Calculated properties

rigid-ion Morse (force field) run on SrSc2TiO6 (R3) finished: cell volume V (hexagonal axes, 30 atoms) = 376.0 Å³, volume per atom = 12.53 Å³
r2SCAN run on BeSeTeZn (Cc, #9) finished: cell volume V = 359.7 Å³, number of atoms in the cell = 16, volume per atom = 22.48 Å³